Computed values

Ag2 La2 O5 in C2/m, No. 12 | MS0 (remark: doubtful: it includes the strain energy of another functional's geometry) | formation enthalpy -2.1 eV atom⁻¹
O3 Sr2 V1 in C2/m, No. 12 | rMS-RPBEl (remark: doubtful: it includes the strain energy of another functional's geometry) | formation enthalpy -2.2 eV atom⁻¹
Ba2 In1 Sm1 Te5 in Cmc21, No. 36 | PBE | formation enthalpy -1.3 eV atom⁻¹
Bi2 O5 Sr2 in Pnma, No. 62 | SCAN | formation enthalpy -2.0 eV atom⁻¹
Ba6 O8 Th1 in Fm-3m, No. 225 | r2SCAN | formation enthalpy -3.0 eV atom⁻¹
Ta3Mo2 in R-3m | PET-OMat-S (machine-learned potential) | formation enthalpy -0.2 eV atom⁻¹
zinc-blende AlSb | PBE | formation enthalpy -0.2 eV atom⁻¹ [experiment: formation enthalpy -50.4 kJ/mol, or -0.261 eV/atom (zincblende, 298.15 K)]
B2 C2 Mg1 in Cmce, No. 64 | r2SCAN | formation enthalpy -0.2 eV atom⁻¹
Ga1 Mg2 Ru1 in P63/mmc, No. 194 | PET-OMAD-S (machine-learned potential) | formation enthalpy -0.2 eV atom⁻¹
TiNbC2 in R-3m | PBEsol | formation enthalpy -0.8 eV atom⁻¹
Al1 La1 Pd1 in C2/m, No. 12 | r²SCAN+rVV10 (remark: doubtful: it includes the strain energy of another functional's geometry) | formation enthalpy -0.8 eV atom⁻¹
Bi2 Zr3 in Pnma, No. 62 | r²SCAN+rVV10 | formation enthalpy -0.5 eV atom⁻¹